Crystal  Symmetry  Method  Remark  Result
rhombohedral K3Ag3Sb2  R-3m  rev-vdW-DF2  -  volume of the conventional unit cell (hexagonal axes) 746.0 Å³; number of atoms in the cell 24
monoclinic K2NaTlO3  P21/c  r2SCAN  -  volume of the conventional unit cell 523.6 Å³; number of formula units Z 4
cubic Mn3Ru  Pm-3m  r2SCAN  doubtful: a missing or small moment may come from starting with too little spin, or none  volume of the conventional unit cell 45.24 Å³; number of atoms in the cell 4
rhombohedral Tl6MoO12  R-3  r²SCAN+rVV10  -  volume of the conventional unit cell (hexagonal axes, 57 atoms) 766.3 Å³
monoclinic BaSrBiTaO6  Cm  SCAN+rVV10  -  volume of the conventional unit cell (20 atoms) 303.4 Å³
hexagonal TbHSe  P-6m2  r2SCAN  -  volume of the conventional unit cell (3 atoms) 50.28 Å³
orthorhombic Rb2Pt3Te4  Fmmm  r²SCAN+rVV10  -  volume of the conventional unit cell 1114 Å³; number of formula units Z 4
monoclinic Zr4Zn2In  Cc  r2SCAN  -  volume of the conventional unit cell (28 atoms) 576.2 Å³; volume per atom 20.58 Å³